Computed values

1. Ba2 O6 Rh1 Sr1(001) (#12), a half-occupied layer of Sr termination above O: DFT (r2SCAN) computed E$_{gap}$ at the surface 0.65 eV
2. Ge1 In1 Te3(0001) (#148), 3 Te termination above Ge: r²SCAN+rVV10 computed E$_{gap}$ at the surface 0.87 eV
3. 2H-CuAlO2 (P63/mmc), (10-11) surface, ending in half a plane of Al over O: DFT (r2SCAN) computed E$_{gap}$ at the surface 0.88 eV
4. brucite-type Ni(OH)$_2$(10$\bar{1}$0), OH termination above Ni: r²SCAN+U+rVV10 computed E$_{gap}$ at the surface 2.73 eV